Q: What does GGA-PBEsol give for CaBrCl (Cmmm, orthorhombic)?
A: The unit-cell volume (12 atoms) is 361.9 Å³.